Computed values

We ran a learned potential, harmonic, at constant volume, on a structure that the potential relaxed and DFT didn't on Ba3 In2 N4 (space group No. 52) and found that its harmonic heat capacity at 298 K by a learned potential is 196.2 J/(mol K). We ran a learned potential, harmonic, at constant volume, on a structure that the potential relaxed and DFT didn't on LaYIrI (space group P-3m1) and found that its harmonic heat capacity at 298 K by a learned potential is 97.6 J/(mol K). We ran a learned potential, harmonic, at constant volume, on a structure that the potential relaxed and DFT didn't on C3 Cu1 Rb2 (space group No. 160) and found that its harmonic heat capacity at 298 K by a learned potential is 124.2 J/(mol K). When Co2 H6 Sr1 (space group No. 162) is calculated with a learned potential, harmonic, at constant volume, on a structure that the potential relaxed and DFT didn't, the harmonic heat capacity at 298 K by a learned potential is 99.9 J/(mol K). We ran a learned potential, harmonic, at constant volume, on a structure that the potential relaxed and DFT didn't on Be2 P2 Zn1 (space group No. 164) and found that its harmonic heat capacity at 298 K by a learned potential is 101.5 J/(mol K). When HfTiN2 (space group R-3m) is calculated with a learned potential, harmonic, at constant volume, on a structure that the potential relaxed and DFT didn't, the harmonic heat capacity at 298 K by a learned potential is 75.6 J/(mol K). When Nb1 Re1 Si1 (space group No. 189) is calculated with a learned potential, harmonic, at constant volume, on a structure that the potential relaxed and DFT didn't, the harmonic heat capacity at 298 K by a learned potential is 66.0 J/(mol K). When H1 Pd1 (space group No. 156) (element: H) is calculated with a learned potential, harmonic, at constant volume, on a structure that the potential relaxed and DFT didn't, the harmonic heat capacity at 298 K by a learned potential is 34.6 J/(mol K). We ran a learned potential, harmonic, at constant volume, on a structure that the potential relaxed and DFT didn't on As4 O15 V3 (space group No. 8) and found that its harmonic heat capacity at 298 K by a learned potential is 381 J/(mol K). We ran a learned potential, harmonic, at constant volume, on a structure that the potential relaxed and DFT didn't on HfOsGe (space group Pnma) (element: Ge) and found that its harmonic heat capacity at 298 K by a learned potential is 70.5 J/(mol K). We ran a learned potential, harmonic, at constant volume, on a structure that the potential relaxed and DFT didn't on B1 H5 Mg1 (space group No. 169) and found that its harmonic heat capacity at 298 K by a learned potential is 74.2 J/(mol K). We ran a learned potential, harmonic, at constant volume, on a structure that the potential relaxed and DFT didn't on O3 Rb2 Sn2 (space group No. 166) and found that its harmonic heat capacity at 298 K by a learned potential is 154.7 J/(mol K).